DFT results

brownmillerite Sr2In2O5 (space group Ima2), +1.6% uniaxial strain along [100] by r2SCAN+D3(BJ)+SOC => E_strain 1.289 meV per atom, stress along the uniaxial loading direction (positive for tension) 1.679 GPa
ordered ZnS0.25Se0.75 (space group I-42m), +1% axial strain in the [001] direction by PET-MAD-S 1.6+D3(BJ) (machine-learned potential) => E_strain 0.362 meV per atom, stress along the uniaxial loading direction (positive for tension) 0.546 GPa
Al2NP (space group P3m1), -0.5% equibiaxial strain in (0001) by DFT (PBEsol) => E_strain 0.520 meV per atom, mean in-plane normal stress in the tension-positive convention -1.068 GPa
α-Ti (space group P63/mmc), -2% uniaxial strain along [0001] by GFN1-xTB (tight binding) => E_strain 3.372 meV per atom, stress along the uniaxial loading direction (positive for tension) -3.565 GPa
HfZrSn2S8 (space group C2/m), +2.4% equibiaxial strain in (001) by DFT (PBEsol) => E_strain 6.653 meV per atom, mean in-plane normal stress in the tension-positive convention 1.962 GPa
Cu2PS4 (space group I-42m), -1.2% equibiaxial strain in (001) by SevenNet-l3i5 (machine-learned potential) => E_strain 0.369 meV per atom, mean in-plane normal stress in the tension-positive convention -0.244 GPa
MoPd8 (space group I4/mmm), +1.5% equibiaxial strain in (001) by GFN1-xTB (tight binding) => E_strain 2.662 meV per atom, mean in-plane normal stress in the tension-positive convention 1.556 GPa
Co2AlSi (space group Fm-3m), +1.6% equibiaxial strain in (110) by MACE-MPA-0 (machine-learned potential) => E_strain 6.653 meV per atom, mean in-plane normal stress in the tension-positive convention 5.827 GPa